DFT results

* MgBaI4 (No. 82): r2SCAN+rVV10 cell volume V (Z = 2) 506.3 Å³
* InScSe2 (No. 160): HSE06 hybrid DFT cell volume V (hexagonal axes) 307.9 Å³, number of atoms in the cell 12, volume per atom 25.66 Å³
* B2 PtTi: EAM (force field) cell volume V (2 atoms) 33.33 Å³, volume per atom 16.67 Å³
* Ti2TaPd3Si3 (Amm2): DFT (PBEsol) cell volume V (Z = 2) 262.8 Å³
* Ga4Ca (No. 12): PET-OMat-S (machine-learned potential) (remark: doubtful) cell volume V 209.1 Å³, number of atoms in the cell 10
* SnInF5 (No. 71): AM05 cell volume V (14 atoms) 290.4 Å³
* Ag2AuSn (Fm-3m): DFT (PBEsol) cell volume V (Z = 4) 295.6 Å³, volume per atom 18.47 Å³
* ordered Si0.5Ge0.5 (No. 4): MACE-MPA-0 (machine-learned potential) cell volume V 240.7 Å³, number of atoms in the cell 12, volume per atom 20.06 Å³
* Zn4CsP2As (No. 123): PET-OMat-S (machine-learned potential) cell volume V 183.5 Å³, number of atoms in the cell 8
* CrMo6V2 (No. 164): r2SCAN meta-GGA cell volume V (Z = 1) 131.7 Å³
* Ca3RuInP4 (P21/m): r2SCAN meta-GGA cell volume V 394.2 Å³, number of atoms in the cell 18, volume per atom 21.90 Å³
* Ga3AsSb2 (No. 156): DFT (PBEsol) cell volume V 159.7 Å³, number of formula units Z 1
* Mg2Y2BaC3 (No. 166): r2SCAN meta-GGA cell volume V (hexagonal axes) 459.6 Å³, number of formula units Z 3
* Ti4N3 (R-3m): PET-MAD-S 1.6 (machine-learned potential) cell volume V (hexagonal axes) 225.5 Å³, number of formula units Z 3
* Ru3Ni5Si12 (No. 21): MACE-MPA-0 (machine-learned potential) cell volume V 525.6 Å³, number of formula units Z 2, volume per atom 13.14 Å³
* KS (dipotassium disulfide) (No. 187): r2SCAN meta-GGA cell volume V 122.6 Å³, number of atoms in the cell 4, volume per atom 30.65 Å³
* NiMnP2 (No. 26): r2SCAN meta-GGA cell volume V 96.88 Å³, number of formula units Z 2, volume per atom 12.11 Å³
* W2TaTi2N5 (No. 156): OFR2 cell volume V 101.1 Å³, number of formula units Z 1
* KMnS2 (C2/c): DFT (PBE) cell volume V (16 atoms) 398.0 Å³
* MgPdZn11 (C2/m): r2SCAN meta-GGA cell volume V 390.8 Å³, number of formula units Z 2
* In2Ir4EuGe4 (No. 121): r2SCAN meta-GGA cell volume V 419.8 Å³, number of atoms in the cell 22
* Sr2CoGaO5 (Pnma): r2SCAN+U cell volume V 483.1 Å³, number of formula units Z 4
* GaCuPdIr (No. 216): r2SCAN meta-GGA cell volume V (Z = 4) 215.3 Å³
* zinc-blende BP (F-43m): PET-OMAD-S (machine-learned potential) cell volume V (8 atoms) 92.30 Å³
* TaHfSi2O8 (No. 12): PBE+D3(BJ) cell volume V (24 atoms) 298.1 Å³
* Al2RuTi3 (No. 123): DFT (PBEsol) cell volume V 91.06 Å³, number of formula units Z 1
* LuCl2Br (C2/m): PET-MAD-S 1.6+D3(BJ) (machine-learned potential) cell volume V (Z = 4) 478.3 Å³
* ThSi2 (Fm-3m): DFT-LDA cell volume V 300.2 Å³, number of formula units Z 4, volume per atom 25.02 Å³
* MgLa4 (No. 87): r2SCAN meta-GGA cell volume V 341.7 Å³, number of atoms in the cell 10, volume per atom 34.17 Å³
* PtCs2F4Cl2 (No. 139): WC cell volume V (Z = 2) 379.0 Å³, volume per atom 21.05 Å³
* TlGaFe6 (No. 123): HSE06 hybrid DFT (remark: doubtful: it relaxed to a cell whose proportions differ from the given one's by over 8%) cell volume V (8 atoms) 112.8 Å³, volume per atom 14.10 Å³
* ScYNaKTe4 (No. 10): r2SCAN meta-GGA cell volume V (8 atoms) 261.8 Å³, volume per atom 32.72 Å³